| crystal | space group | method | remark | result |
|---|---|---|---|---|
| Ge6Si3P4S12 | P-43m, no. 215 | r2SCAN meta-GGA | - | net magnetic moment 0.00 μB per formula unit |
| Zr3Hg | Pm-3m, no. 221 | r2SCAN meta-GGA | - | magnetic moment 0.00 μB per formula unit |
| ZrTaN2 | P63/mmc, no. 194 | r2SCAN meta-GGA | - | total spin moment 0.00 μB per formula unit |
| Ti3MnRu4 | P4/mmm, no. 123 | r2SCAN meta-GGA | - | net moment 0.00 μB/formula unit |
| GdI3O9 | P21/c, no. 14 | r2SCAN meta-GGA | - | magnetic moment 7.00 μB per formula unit |
| Y4Co4InGa | C2/m, no. 12 | r2SCAN meta-GGA | another spin order may be lower | net magnetic moment 3.56 μB per formula unit |
| Ba2NbO4 | I4/mmm | DFT (PBEsol) | - | total magnetic moment 0.00 μB/formula unit |
| Ni17Al12Si20 | I-43m, no. 217 | r2SCAN meta-GGA | - | magnetic moment per formula unit 0.00 μB |
| Sc3IrAl3Si2 | P-62m, no. 189 | DFT (PBEsol) | - | net moment per formula unit 0.00 μB |
| TlSb | F-43m | r2SCAN+rVV10 | - | magnetic moment 0.00 μB/formula unit |
| Zr3Mo2CrN6 | P3m1, no. 156 | DFT (PBEsol) | not the ground state | total spin moment 2.02 μB per formula unit |
| La3AgSnS7 | P63, no. 173 | r2SCAN+rVV10 | - | total magnetic moment 0.00 μB per formula unit |
| Heusler LaCu2In | - | DFT (PBE) | - | total magnetic moment 0.00 μB/formula unit |
| Pt5Au | C2/m, no. 12 | r2SCAN+rVV10 | - | total magnetic moment 0.00 μB/formula unit |
| Ni2MnIn | P42/mmc, no. 131 | DFT (PBE) | another spin order may be lower | total spin moment 4.46 μB/formula unit |
| Lu4Ir7Ge6 | Im-3m, no. 229 | DFT (PBE) | - | total magnetic moment 0.00 μB/formula unit |
| W2V2SSe7 | P3m1, no. 156 | HISS | another spin order may be lower | total spin moment 2.04 μB per formula unit |
| BiGaSe3 | C2/m, no. 12 | r2SCAN+rVV10 | - | net magnetic moment 0.00 μB/formula unit |
| Ni2GeO4 | Fd-3m | r2SCAN+U | - | net moment per formula unit 0.00 μB |
| Ag10Ru(PO4)4F | C2, no. 5 | r2SCAN meta-GGA | the magnetic order is undecided | total magnetic moment 3.00 μB/formula unit |
| K2Hg5Cl12 | F-43m, no. 216 | r2SCAN+rVV10 | - | net moment 0.00 μB/formula unit |
| Cd3MnS3Se | Amm2, no. 38 | MS1 | another spin order may be lower | net moment per formula unit 5.00 μB |
| Sr2TiMnO6 | Fm-3m, no. 225 | HSE06 hybrid DFT | not the ground state | magnetic moment 3.0 μB/formula unit |
| CdSe2O5 | C2/c, no. 15 | r2SCAN+rVV10 | - | magnetic moment 0.00 μB/formula unit |